Compound	Symmetry	Case	Method	Remark	Result	measured
Ti$_{2}$YCaO$_{6}$	Pc, #7	-	r2SCAN+U	-	Curie temperature 19 K; mean field temperature 24 K; Curie Weiss temperature 24 K; magnon bandwidth 18 meV; spin wave stiffness 67 meV Å²; exchange stiffness 0.24 pJ/m	-
NiRhZnGe	I-4m2	-	r²SCAN	-	volume 13 Å³ per atom	-
CoHfLa	P4/nmm, #129	-	r²SCAN	-	formation energy -0.1 eV per atom	-
NaMnAs2O7	C2	-	HSE06	-	computed band gap 2.4 eV	-
beta-HfMo2O8	C2/c	(110) surface, ending in O over half a plane of Mo, O, O, 2 O and MoO, from the bulk band edges	r²SCAN	-	surface electron affinity 6.6 eV	-
Ti3B2	P4/mbm	-	r²SCAN	-	plasma frequency 2.39 eV; rms Fermi velocity 2.24 ×10⁵ m/s; resistivity times mean free path 20.7 ×10⁻¹⁶ Ω m²; lowest plasma frequency 2.24 eV; highest plasma frequency 2.46 eV; resistivity times mean free path along best axis 18.5 ×10⁻¹⁶ Ω m²	-
Y2AgCuO4	P-6m2	-	r²SCAN	-	energy above hull 76 meV/atom; cohesive energy 5.83 eV/atom; density 5.39 g/cm³	-
Ag$_{2}$Pd$_{2}$Sr$_{5}$	Cmce, #64	-	r²SCAN	-	states at the Fermi level 0.54 per eV per atom	-
SnZr$_{2}$S$_{5}$Se	P3m1, #156	-	PET-OMAD-S+D3(BJ) (machine-learned potential)	-	lowest optical phonon at the zone centre (negative if imaginary) 32.62 cm⁻¹	-
Fe$_{2}$BaF$_{8}$	C2, #5	-	r2SCAN+U	-	bulk modulus 63 GPa	-
Na3AlV2O8	P-3m1	-	r2SCAN shifted to the HSE06 gap	-	refractive index at 589 nm (across c) 1.90; refractive index at 589 nm (along c) 2.01	-
(100) MnSiON surface	Pca2$_{1}$, #29	terminated by Mn over Si	r²SCAN	-	outer atoms move out from slab middle (Mn) -0.96 Å	-
amorphous Ta$_{2}$O$_{5}$–La$_{2}$O$_{3}$ (88 mol% Ta$_{2}$O$_{5}$, 12 mol% La$_{2}$O$_{3}$)	-	-	r2SCAN+rVV10	a learned potential made the glass	density 7.33 g/cm³	-
pseudowollastonite (CaSiO3)	C2/c	Cl on O's site, site 8f at 0.15 0.15 0.19	r2SCAN with HSE06 band edges	-	zero phonon line (hole capture at charge -1) 4.24 eV; relaxation energy (hole capture at charge -1) 2.08 eV; mean phonon energy (hole capture at charge -1) 61 meV; classical barrier to nonradiative capture (hole capture at charge -1) 0.56 eV; emission peak if radiative (hole capture at charge -1) 2.16 eV; emission width at 300 K (hole capture at charge -1) 0.92 eV	-
Pt$_{2}$Nb	Immm, #71	(001) biaxial strain, ε = +0.8%	PBEsol	-	lowest optical phonon at the zone centre (negative if imaginary) 103.4 cm⁻¹	-
Al$_{2}$Ca$_{2}$O$_{5}$	Fmmm, #69	substitutional Mg impurity at the Al site, at (0.32, 0, 0), Wyckoff 8g, synthesis conditions most conducive to this defect	r2SCAN with HSE06 band edges	further charges may be stable	formation energy with Fermi level in mid gap -0.37 eV	-
Rh$_{5}$TiSc$_{2}$Si$_{2}$	P4/mbm, #127	-	r²SCAN	-	interband ε2 (3 eV) 17; interband ε2 (5 eV) 11	-
chalcopyrite CdGeP$_{2}$	-	-	PET-OMAD-S (machine-learned potential)	-	elastic constant C44 42.91 GPa; Poisson's ratio (Hill average) 0.299; longitudinal speed of sound in a polycrystal 5.005 km/s; transverse speed of sound in a polycrystal 2.679 km/s; elastic Debye temperature 317.4 K	Debye temperature 340 K (chalcopyrite)
BaS$_{3}$	P2$_{1}$2$_{1}$2, #18	-	r²SCAN	-	powder d 2.12 pm/V; largest d with pump and harmonic polarised alike 2.89 pm/V; Miller ratio 0.022 pm/V	-
Ga$_{5}$Ag$_{12}$Sr$_{2}$	R-3m, #166	-	r²SCAN	-	reflectance (450 nm) 64 %; reflectance (550 nm) 75 %; reflectance (633 nm) 77 %; reflectance (650 nm) 78 %	-
(010) Ga$_{2}$ScAu$_{2}$AgO$_{6}$ surface	C2/m, #12	-	r²SCAN	-	surface energy 1.0 J/m²	-
AgBa$_{4}$F$_{10}$	R-3m, #166	-	r²SCAN	-	net magnetic moment 0.1 μB per atom	-
amorphous Ti51Bi40Nb9 oxide	-	-	r2SCAN+rVV10	a learned potential made the glass	harmonic heat capacity (500 K) 0.435 J/(g K); harmonic heat capacity (600 K) 0.449 J/(g K)	-
Mn2NiPd6	Fmmm	-	r2SCAN with spin–orbit coupling	-	magnetic anisotropy constant 0.38 MJ/m³; magnetic anisotropy energy 0.10 meV per magnetic atom	-
(210) HfSr$_{6}$O$_{8}$ surface	Fm-3m, #225	-	r²SCAN	-	surface energy 1.1 J/m²	-
BiLa$_{4}$Sb$_{2}$As	P2/m, #10	-	r2SCAN+rVV10	-	resistivity times mean free path along worst axis 321 ×10⁻¹⁶ Ω m²	-
Sn$_{3}$NiLi$_{2}$O$_{8}$	R-3m, #166	-	r2SCAN+U	-	Neel temperature 11 K; mean field temperature 17 K; Curie Weiss temperature -21 K; magnon bandwidth 4.8 meV; fastest magnon speed 3.6 km/s; slowest magnon speed 1.5 km/s	-
MnSbSe4	C2/m	-	r2SCAN+rVV10	-	band centre from the Fermi level (filled shells, Se 4p) -3.15 eV	-
ZnIrFe$_{2}$	Cmmm, #65	magnetic moments in a 120° spiral	HSE06	-	net magnetic moment 0.0 μB per atom	-
CrZnF$_{6}$	R-3, #148	-	r2SCAN+U	-	mean phonon frequency (Zn) 178 cm-1; mean phonon frequency (Cr) 382 cm-1; mean phonon frequency (F) 306 cm-1	-
CdInPSe	R3m	-	r2SCAN+rVV10	-	vibrational free energy (50 K) 29 meV/atom; vibrational free energy (100 K) 24 meV/atom; vibrational free energy (200 K) 1 meV/atom; vibrational free energy (298 K) -33 meV/atom; vibrational free energy (600 K) -179 meV/atom; vibrational free energy (1000 K) -432 meV/atom	-
C22H10Cl4N2	P-1	-	r2SCAN+rVV10	-	hole mass (at 21° from a) 2.2 m_e; hole mass (at 13° from [11−1]) 3.2 m_e	-